Computed values

crystal  space group  case  method  result
UAg₂Se₃  P2₁/m  -  r2SCAN+rVV10  average Ag Bader charge 0.34 e; average U Bader charge 1.94 e; average Se Bader charge -0.87 e
NiRhSn2  Pnnm  -  r2SCAN  ε″ (interband, 0.5 eV) 79; ε″ (interband, 0.75 eV) 29; ε″ (interband, 1 eV) 29; ε″ (interband, 1.25 eV) 22; ε″ (interband, 1.5 eV) 17; ε″ (interband, 2 eV) 11
CdZn4Se4S  I-4  temperature: 300  r2SCAN  κ_L along the highest-κ direction at 300 K (r2SCAN, BTE) 7.75 W/(m K); isotopically pure average lattice thermal conductivity at 300 K (r2SCAN, BTE) 7.84 W/(m K); τ_4ph⁻¹/τ_tot⁻¹ for heat-carrying modes (r2SCAN-BTE, T = 300 K) 12.1 %; phonon mean free path at which the normalized cumulative κ_L reaches 0.5 (BTE with r2SCAN, T = 300 K) 204.4 nm; BTE-calculated LTC along the a axis at 300 K using r2SCAN 7.75 W/(m K); lattice thermal conductivity along the b axis at 300 K (BTE, r2SCAN) 7.75 W/(m K)
VNa₈As₄  Fd3̄m  -  r2SCAN  partial DOS of V 3d states at E_F per eV and V atom 1.24; partial DOS of As 4s states at E_F per eV and As atom 0.012; partial DOS of As 4p states at E_F per eV and As atom 0.15
Pd₉MgY₂  P4/mmm  -  r2SCAN  plasma energy ħω_p 4.06 eV; root-mean-square Fermi velocity 3.70 ×10⁵ m/s; electrical resistivity times electron MFP 13.7 ×10⁻¹⁶ Ω m²; minimum plasma frequency 3.39 eV; Drude plasma energy (maximum over directions) 4.36 eV; ρλ along the most favorable axis 12.7 ×10⁻¹⁶ Ω m²
Ga₃AlIn₂P₄Sb₂  Cm  -  rSCAN  average DOS within approximately ±0.4 eV of the Fermi level 0.046 states/eV per atom
Ti4GaSnN2  P-6m2  -  rev-vdW-DF2  calculated E_gap 0.00 eV
Sc₄Ba₃O₉  R3̄m  -  r2SCAN  electron effective mass m* 2.10 m₀